DFT results

With r²SCAN, we obtain for L21 YPd<sub>2</sub>In a mean Bader charge on yttrium atoms of 1.74 e, a mean Bader charge on palladium atoms of -0.98 e and a mean Bader charge on indium atoms of 0.22 e.

With r²SCAN, we obtain for Sr<sub>6</sub>YAl(BO<sub>3</sub>)<sub>6</sub> (space group R-3, #148) an electron mass m* in the basal (ab) plane of 0.54 m_0 and an electron effective mass m<sub>e</sub>* along the c direction of 0.53 m_0.

With r2SCAN+rVV10, we obtain for Sb<sub>3</sub>Se<sub>4</sub> (space group C2/m, #12) a Sb 5s PDOS per atom integrated over occupied states of 1.9, a Sb 5s-band center vs. E<sub>F</sub> (occupied states) of -9.26 eV, a Sb 5p PDOS per atom integrated over occupied states of 2.6, a Se 4p PDOS per atom integrated over occupied states of 4.4 and a Se 4p-band center vs. E<sub>F</sub> (occupied states) of -3.75 eV.

With r²SCAN, we obtain for Ti<sub>5</sub>B<sub>6</sub> (space group Cmmm, #65) an average volume per atom of 10.0 A^3/atom.